DFT results

Compound, System, Functional, Remark, Result
S-doped type-A CoSi2/Si(111) interface (S on Si site), 2D concentration of 1.95×10¹⁴ atoms per cm², HSE06, a nearly equal site gives another shift; the contact is strongly strained; a lone dopant may differ; an idealized interface; the same calculation in r2SCAN failed its lab check, impurity segregation energy (interface minus bulk CoSi2) -0.08 eV
ZrSi(001)/Si(111) interface with Ge substituted for Si, 2D concentration of 1.95×10¹⁴ atoms per cm², HSE06, the contact is strongly strained; an idealized interface; the same calculation in r2SCAN failed its lab check, segregation energy from bulk Si -0.13 eV; impurity segregation energy (interface minus bulk ZrSi) -0.37 eV; relative solute energy in bulk ZrSi (solute in bulk Si taken as zero) 0.25 eV
C in place of Si at the interface of Ti5Si3(10-11) on Si(001), 1.69×10¹⁴ per cm², r2SCAN, another sort of site lies lower; the contact is strongly strained; a lone dopant may differ; an idealized interface; this method failed its lab check, segregation energy from bulk Si -1.03 eV; impurity segregation energy (interface minus bulk Ti5Si3) -1.10 eV; relative solute energy in bulk Ti5Si3 (solute in bulk Si taken as zero) 0.08 eV
Bi replacing Ge or Si at the interface between Ge and the Si(001) substrate, 2D concentration of 1.69×10¹⁴ atoms per cm², HSE06, -, segregation energy from bulk Si 0.02 eV; segregation energy from bulk Ge -0.07 eV; solute energy difference (germanium interior minus silicon interior) 0.09 eV